Simulation summary

We ran r2SCAN on Na1 Nd1 O2 (I41/amd) (at a temperature of 300 K) and found that its intragrain lattice thermal conductivity along a for a grain size of 100 nm is 3.6 W m⁻¹ K⁻¹, its single-grain lattice thermal conductivity κ_l (b axis, 100 nm grain) is 3.6 W m⁻¹ K⁻¹ and its c-axis lattice thermal conductivity of a single 100 nm grain is 3.7 W m⁻¹ K⁻¹.

When P1 Pr1 S1 (Pnma) (at a temperature of 600 K) is calculated with r2SCAN, the intragrain lattice thermal conductivity along a for a grain size of 100 nm is 2.3 W m⁻¹ K⁻¹, the single-grain lattice thermal conductivity κ_l (b axis, 100 nm grain) is 3.2 W m⁻¹ K⁻¹ and the c-axis lattice thermal conductivity of a single 100 nm grain is 1.2 W m⁻¹ K⁻¹.